DFT results

FeNb<sub>2</sub>O<sub>6</sub> (ferrous niobate) in P1 by r2SCAN+U -> lower of the donor d fraction at the top of the valence band and the acceptor d fraction at the bottom of the conduction band 81 %